DFT results

At the r2SCAN level, Ca4Zn in I4/m shows a unit cell volume of 352.9 Å³ and a number of formula units Z of 2.
According to r²SCAN+rVV10, Y3MgN (yttrium magnesium nitride) in No. 221 has a volume of the conventional unit cell (Z = 1) of 115.3 Å³.
At the PBEsol level, RuPd3Ir2Si3 in Amm2 shows a volume of the unit cell of 249.7 Å³ and a number of atoms in the cell of 18.
According to PBE, CsRbScInF6 in No. 216 has a volume of the unit cell of 827.9 Å³, a number of formula units Z of 4 and a volume per atom of 20.70 Å³.
According to PBEsol, the Al-Cu compound AlCu in No. 2 has a unit cell volume of 137.6 Å³ and a number of atoms in the cell of 10.
According to r²SCAN+D3(BJ)-ATM, SnPt3S8 in C2/m has a unit cell volume (24 atoms) of 484.1 Å³ and a volume per atom of 20.17 Å³.
According to PBEsol, the Ti-Nb-Al compound TiNbAl2 in No. 225 has a conventional cell volume (16 atoms) of 257.3 Å³.
According to r2SCAN, Pb2Ti3O8 in Cmc21 has a unit cell volume (52 atoms) of 742.6 Å³ and a volume per atom of 14.28 Å³.
At the PBEsol level, w-BAs shows a unit cell volume (Z = 2) of 54.34 Å³ and a volume per atom of 13.59 Å³.
According to LDA+U, FeOBr in P2/c has a unit cell volume of 102.1 Å³ and a number of atoms in the cell of 6.
At the PBE level, KGdIr2Se6 in P4/mmm shows a unit cell volume of 239.4 Å³ and a number of formula units Z of 1.
At the LDA level, MnPd2Li in Fm-3m shows a volume of the unit cell (16 atoms) of 208.9 Å³ and a volume per atom of 13.05 Å³.
At the r²SCAN+rVV10 level, Ba5Bi2OS in No. 123 shows a volume of the unit cell (9 atoms) of 331.7 Å³.
According to r²SCAN+U, Ni6Ga2O9 (nickel gallium oxide) in No. 162 has a unit-cell volume (Z = 1) of 162.5 Å³.
At the r2SCAN level, ordered In0.25Ga0.75 in No. 166 shows a cell volume (hexagonal axes, 12 atoms) of 247.7 Å³ and a volume per atom of 20.64 Å³.
At the PET-OMAD-S (machine-learned potential) level, A15 Ta3Au shows a unit cell volume (Z = 2) of 138.7 Å³.